Calculations on monoclinic CuAlTe2 [No. 6] with r²SCAN + spin-orbit coupling (remark: The undoped crystal's own electrons and holes change the coefficient by 10 μV/K or more up to 10¹⁸ per cm³ at 900 K, and the second set's often at heavier doping and lower temperature too. Those values hang on the gap, and on giving electrons and holes the same relaxation time. r2SCAN usually makes a gap too narrow. HSE06 gives these bands a gap of 1.30 eV) yield an intrinsic thermopower along the most conductive direction at 600 K of 209 μV/K, an intrinsic thermopower along the most conductive direction at 900 K of 68 μV/K, a S (undoped, second-best conducting axis, 600 K) of -466 μV/K, a S (undoped, second-best conducting axis, 900 K) of -318 μV/K, a thermopower S at 600 K (undoped, direction of third-highest electrical conductivity) of -182 μV/K and a thermopower S at 900 K (undoped, direction of third-highest electrical conductivity) of -167 μV/K.
Calculations on orthorhombic Ba2MgAsP [No. 36] with r²SCAN + spin-orbit coupling yield an undoped Seebeck coefficient at 600 K of -434 μV/K and an undoped Seebeck coefficient at 900 K of -374 μV/K.
Calculations on monoclinic GeIr2Se5 [No. 10] with HSE06 + spin-orbit coupling yield an intrinsic thermopower along the most conductive direction at 900 K of -347 μV/K, a S (undoped, second-best conducting axis, 900 K) of -358 μV/K and a thermopower S at 900 K (undoped, direction of third-highest electrical conductivity) of 714 μV/K.
With r²SCAN + spin-orbit coupling, we obtain for chalcopyrite CuInS2 (remark: The undoped crystal's own electrons and holes change the coefficient by 10 μV/K or more up to 10¹⁹ per cm³ at 600 K and up to 10²⁰ at 900 K, and the second set's often at heavier doping and lower temperature too. Those values, of which some even have their sign reversed, hang on the gap, and on giving electrons and holes the same relaxation time. r2SCAN usually makes a gap too narrow. HSE06 gives these bands a gap of 1.19 eV) an undoped Seebeck coefficient at 300 K of -460 μV/K, an undoped Seebeck coefficient at 600 K of -210 μV/K and an undoped Seebeck coefficient at 900 K of -137 μV/K.